DFT results

Crystal	Symmetry	Case	Theory	Remark	Result
intermetallic HgIn	R3̄m, rhombohedral	-	r2SCAN	-	root-mean-square displacement of Hg along one axis at 298 K 0.209 angstrom; root-mean-square displacement of In along one axis at 298 K 0.217 angstrom
scandium hafnium platinum silicide (ScHfPt₄Si₂)	Amm2, orthorhombic	-	r2SCAN	-	C11 426 GPa; C12 153 GPa; C13 110 GPa; C22 292 GPa; C23 164 GPa; C33 298 GPa
intermetallic Au₃Cu₅	Cmmm, orthorhombic	pressurized to 12 GPa	EAM (force field)	-	minimum optical phonon frequency ω_min at the Γ point (imaginary modes negative) 60.82 cm⁻¹
LiBi₃O₄Cl₂	Amm2, orthorhombic	-	r2SCAN	-	a-axis electron effective mass 0.34 m_e; conduction-band effective mass along b 0.34 m_e; electron effective mass along c 3.8 m_e
amorphous Ti35Al34Hf31 oxide	-	-	r2SCAN	a learned potential made the glass	static relative permittivity 17.886
CuGaSi₂O₆	R3, rhombohedral	biaxially strained by +2% in the (0001) plane	r2SCAN	-	conduction-band effective mass 0.36 m_e
rubidium calcium plutonium chloride (RbCaPu₂Cl₈)	P2/m, monoclinic	-	HSE06	-	calculated band gap 0.00 eV
TiSnSSe3	Cm	-	r2SCAN+D3(BJ)	doubtful	cell volume per atom 23.5 Å3/atom
C2H7Cl2MnNO2	C2/c	-	r2SCAN+U+rVV10	-	bulk-to-shear modulus ratio 2.77; vl 4.29 km/s; sound velocity vT (shear mode) 2.12 km/s; average elastic wave velocity vm 2.38 km/s; Debye temperature θD 317 K; κ_min 0.95 W/(m·K)
Rb₂H₂Se	C2/c, monoclinic	-	r2SCAN+rVV10 shifted to the HSE06 gap	-	long-wavelength index of refraction 1.84; optical dielectric constant 3.38; refractive index at 589 nm 1.91; optical anisotropy Δn in the long-wavelength limit 0.039; birefringence at 589 nm 0.051; Abbe number 15
Zr₃C₂Cl₂	R3̄m, rhombohedral	-	r2SCAN, from the optical spectrum	-	intraband plasma frequency 3.54 eV
Pb2O3	R-3	-	HSE06	-	calculated band gap 2.65 eV